- orthorhombic CaZrO<sub>3</sub>: the RPA on formation and cohesion (on r2SCAN's orbitals) (remark: from hcp Zr) formation energy by the RPA -3.57 eV per atom [observed: formation enthalpy = -1766.9 kJ/mol, or -3.6625 eV/atom (perovskite, 298.15 K)]
- BaBS<sub>3</sub> (P2<sub>1</sub>/c): the RPA on formation and cohesion (on r2SCAN's orbitals) formation energy by the RPA -1.29 eV per atom, cohesive energy by the RPA 4.41 eV per atom